Calculated properties

r²SCAN run on monoclinic HfO₂, Cuᵢ-Zr_{Hf} associate finished: binding energy (positive if they attract) (Zr_Hf(0) + Cu_i(+3) → Zr_Hf–Cu_i(+3)) = 0.08 eV, binding energy (positive if they attract) (Zr_Hf(0) + Cu_i(+2) → Zr_Hf–Cu_i(+2)) = 0.03 eV, binding energy (positive if they attract) (Zr_Hf(0) + Cu_i(+1) → Zr_Hf–Cu_i(+1)) = 0.02 eV, binding energy (positive if they attract) (Zr_Hf(0) + Cu_i(-1) → Zr_Hf–Cu_i(-1)) = 0.20 eV